| compound | space group | theory | result |
|---|---|---|---|
| tetragonal ScTi2TaC4 | #139 | r2SCAN | average atomic basin volume of scandium from Bader analysis 8.3 Å^3; average atomic basin volume of titanium from Bader analysis 8.2 Å^3; average atomic basin volume of tantalum from Bader analysis 10.7 Å^3; average atomic basin volume of carbon from Bader analysis 13.0 Å^3 |
| tetragonal Ti2MoRh | #123 | r2SCAN | average atomic basin volume of titanium from Bader analysis 9.9 Å^3; average atomic basin volume of molybdenum from Bader analysis 19.6 Å^3; average atomic basin volume of rhodium from Bader analysis 20.9 Å^3 |
| trigonal Cs3BiU2Se9 | #164 | r²SCAN+rVV10 | average atomic basin volume of cesium from Bader analysis 37.1 Å^3; average atomic basin volume of bismuth from Bader analysis 22.5 Å^3; average atomic basin volume of uranium from Bader analysis 18.8 Å^3; average atomic basin volume of selenium from Bader analysis 35.4 Å^3 |
| orthorhombic FrZnI3 | #36 | r²SCAN+rVV10 | average atomic basin volume of francium from Bader analysis 46.4 Å^3; average atomic basin volume of zinc from Bader analysis 15.2 Å^3; average atomic basin volume of iodine from Bader analysis 50.1 Å^3 |
| tetragonal In3Te | #123 | r²SCAN+rVV10 | average atomic basin volume of indium from Bader analysis 26.0 Å^3; average atomic basin volume of tellurium from Bader analysis 33.8 Å^3 |
| monoclinic Ba2Sn4Bi5 | #12 | r²SCAN+rVV10 | average atomic basin volume of barium from Bader analysis 30.5 Å^3; average atomic basin volume of tin from Bader analysis 32.9 Å^3; average atomic basin volume of bismuth from Bader analysis 37.7 Å^3 |
| tetragonal YPt2Ge2 | #129 | r2SCAN | average atomic basin volume of yttrium from Bader analysis 15.7 Å^3; average atomic basin volume of platinum from Bader analysis 23.0 Å^3; average atomic basin volume of germanium from Bader analysis 15.2 Å^3 |
| orthorhombic CaPd5Ga2 | #71 | r2SCAN | average atomic basin volume of calcium from Bader analysis 14.1 Å^3; average atomic basin volume of palladium from Bader analysis 19.4 Å^3; average atomic basin volume of gallium from Bader analysis 13.6 Å^3 |